TiTaV2O6 [P1] | r2SCAN+U | C_v(50 K): 19 J/(mol K) | C_v(100 K): 66 J/(mol K) | C_v(200 K): 148 J/(mol K) | C_v(298 K): 191 J/(mol K) | C_v(600 K): 232 J/(mol K) | C_v(1000 K): 243 J/(mol K)